Computed values

Calculations on Au(001) on LiAlO2(100) (γ-LiAlO2 structure) with r²SCAN+rVV10 (remark: this method failed a lab check: a work of adhesion's change between two substrates) yield a contact angle of 127 degrees.